compound; symmetry; system; method; remark; result
tetragonal Ni2TaZn; P4/mmm; -; HSE06; doubtful; mean Fermi velocity 5.257 10⁵ m/s
tetragonal Ag2YSr; P4/mmm; -; PBEsol+SOC; -; mean Fermi velocity 4.371 10⁵ m/s
GaAlNBi; P3m1; -; HSE06; doubtful; mean Fermi velocity 9.541 10⁵ m/s
rhombohedral ZnCuPtBa; R3m; -; TM; doubtful; mean Fermi velocity 4.586 10⁵ m/s
tetragonal InLi2; I4/mmm; lattice fixed to that of Mg2In; r²SCAN; doubtful; mean Fermi velocity 9.513 10⁵ m/s
tetragonal NiRhHf2; P4/mmm; -; vdW-DF-cx; doubtful; mean Fermi velocity 4.048 10⁵ m/s
cubic SnTi3; Pm-3m; uniaxial strain ε = +1% along [111]; WC; doubtful; mean Fermi velocity 1.828 10⁵ m/s
tetragonal FeMnS2; P-4m2; -; TM; doubtful; "mean Fermi velocity 1.104 10⁵ m/s; spin polarisation near the Fermi level 49.65 %; largest spin moment on one atom 3.281 μB"
tetragonal InZrMg2; P4/mmm; -; HSE06; doubtful; mean Fermi velocity 5.307 10⁵ m/s
TaRu; Cmcm; on the lattice of TaCu; OFR2; doubtful; mean Fermi velocity 3.536 10⁵ m/s